Computed values

| compound | space group | case | functional | remark | defect formation energy ΔHD,q (q = 0, EF = EV) [eV] |
|---|---|---|---|---|---|
| Sr4CaO5 | I4/m | interstitial Sr, in the growth that favours it most | r2SCAN with HSE06 band edges | further charges may be stable | 8.03 |